Calculated properties

Formula	Space group	Functional	Result
CaAuZn3	I4mm	HSE12s	unit cell volume 201.5 Å³; number of formula units Z 2
Rb2ZnSnTe4	Fddd	r2SCAN+rVV10	unit-cell volume (Z = 8) 2548 Å³
ZrPdAuAl	Imm2	HSE	unit cell volume (8 atoms) 138.1 Å³
V2Pt	P6_3/mmc	GGA-PBE	unit cell volume 87.24 Å³; number of formula units Z 2
CaU(PO4)2	Pnma	r2SCAN+U	unit cell volume (Z = 4) 599.0 Å³
In2GaAs3	P3m1	GGA-PBEsol	cell volume V (6 atoms) 158.4 Å³; volume per atom 26.40 Å³
Zr2CoAuIn	Cmmm	AM05	unit cell volume 365.5 Å³; number of atoms in the cell 20; volume per atom 18.27 Å³
La4MgMo2O12	P-1	r2SCAN+U	volume of the conventional unit cell 240.2 Å³; number of formula units Z 1